At the r²SCAN level, triclinic Pd2HgRbF8 [P-1] shows an electron effective mass along a direction 3° from [001] of 4.2 m₀ and a m_e* at 2° from a of 20 m₀.
At the r²SCAN level, tetragonal Mn2CaP2 [I4/mmm] shows an effective mass of conduction electrons within the a–b plane of 1.2 m₀ and an effective mass of electrons along the crystallographic c axis of 0.61 m₀.
According to r²SCAN, tetragonal CdAg2SiO4 [I-4] has an effective mass of conduction electrons within the a–b plane of 0.35 m₀ and an effective mass of electrons along the crystallographic c axis of 0.36 m₀.
At the r²SCAN+U level, monoclinic NiBiCaO5 [P21/c] shows an effective mass of electrons in the [10−1] direction of 2.1 m₀, an electron effective mass m_e* along the b direction of 3.7 m₀ and an electron effective mass at 22° from [101] of 6.6 m₀.